DFT results

Q: What does r2SCAN meta-GGA give for Ba2NiRhIn6 [R-3m]?
A: The closest Ni–In contact distance is 2.55 Å, the closest Rh–In contact distance is 2.63 Å and the closest Ba–In contact distance is 3.64 Å.

Q: What does r2SCAN shifted to the HSE06 gap give for GdYS2F2 [P4mm]?
A: The refractive index for 589 nm light polarised normal to the c axis is 2.52 and the refractive index n_c at 589 nm is 2.28.

Q: What does r2SCAN+rVV10 give for ordered MgTe0.75Se0.25 [R3m]?
A: The Te 5s orbital occupancy per atom is 1.9, the centroid of the occupied Te 5s PDOS (E_VBM = 0) is -9.96 eV, the Te 5p orbital occupancy per atom is 5.3, the centroid of the occupied Te 5p PDOS (E_VBM = 0) is -1.47 eV, the Se 4p orbital occupancy per atom is 5.4 and the centroid of the occupied Se 4p PDOS (E_VBM = 0) is -2.09 eV.

Q: What does r2SCAN+U give for Fe12O13 [P1] (T/K = 300)?
A: The phonon thermal conductivity along the a axis is 4.5 W/(m·K), the κ_lat (b axis) is 4.4 W/(m·K) and the κ_lat (c axis) is 4.0 W/(m·K).